DFT results

crystal  space group  system  method  remark  result
Li2SiO3  Cmc21  -  DFT (r2SCAN)  -  Li-site V$_{zz}$ 0.182 ×10²¹ V/m²; Li-site field-gradient asymmetry parameter 0.55; Li NQCC (absolute value) 0.176 MHz; highest-frequency Li NQR line 0.092 MHz; Si-site V$_{zz}$ -4.65 ×10²¹ V/m²; Si-site field-gradient asymmetry parameter 0.68
cubic IrAsTe  No. 198  evaluated at temperature T = 600 K  DFT (r2SCAN)  -  frequency at 50% cumulative lattice thermal conductivity for 100 nm grains 80 cm-1; frequency at 90% cumulative lattice thermal conductivity for 100 nm grains 136 cm-1
rhombohedral KCuRu$_2$O$_8$  No. 148  -  DFT (r2SCAN)  -  μ$_{0M}$ 0.14 T; spin polarization at the Fermi level 100 %
BaSr2MgSi2O8  P-3m1  K on Ba's site, in the growth that favours it most  r2SCAN with HSE06 band edges  further charges may be stable  defect formation energy of the 0 charge state for E$_F$ at the valence band edge 1.12 eV; defect formation energy of the -1 charge state for E$_F$ at the valence band edge 2.44 eV
tetragonal CrNi$_{14}$Pt  No. 123  -  DFT (r2SCAN)  -  N(E$_F$) including spin-orbit coupling 1.20 per eV per atom; cohesion energy calculated with SO coupling 4.53 eV/atom
monoclinic Fe$_3$CoAs$_4$  No. 11  -  DFT (r2SCAN)  -  maximum local magnetic moment 1.98 μ_B; μ$_{0M}$ 0.00 T; magnitude of the spin polarization at the Fermi level 0.00 %; magnetic energy difference ΔE = E$_{other}$ − E$_{FM}$ (lowest-energy other order) -106 meV per magnetic atom
Ba2Pd4ZnAs3  P-4m2  -  DFT (r2SCAN)  -  Drude plasma frequency 3.72 eV; rms band velocity at the Fermi level 4.55 ×10⁵ m/s; ρλ 17.9 ×10⁻¹⁶ Ω m²; smallest principal plasma frequency 1.99 eV; ħω_p (max) 4.33 eV; ρ × λ (best axis) 13.4 ×10⁻¹⁶ Ω m²
P2/c ScTaO4(110) on Pbcn CaB2O4(101)  -  -  r2SCAN+rVV10  -  separation work 0.79 J/m2; minimum atom–atom distance between film and substrate 1.50 Å; interface dipole potential 0.85 eV